At the r2SCAN, intrinsic part, bands filled at 300 K level, IrPd2Ag in R-3m shows a r2SCAN spin Hall conductivity with spin polarization parallel to the spin current of 440 ħ/e S/cm and a spin Hall conductivity σ_SH from the r2SCAN meta-GGA of 674 ħ/e S/cm.